D022 TaAl3 (I4/mmm) | r²SCAN | cell volume V 124.8 Å³ | number of atoms in the cell 8
Na<sub>2</sub>Pb<sub>5</sub>Sn (No. 123) | r2SCAN+rVV10 | unit cell volume 225.5 Å³ | number of formula units Z 1
LiSb<sub>3</sub>O<sub>4</sub>Cl<sub>2</sub> (No. 38) | SevenNet-l3i5+D3(BJ) (machine-learned potential) | unit cell volume 322.8 Å³ | number of atoms in the cell 20
InGaTiAs<sub>3</sub> (No. 156) | SevenNet-0 (machine-learned potential) | cell volume V (Z = 1) 153.6 Å³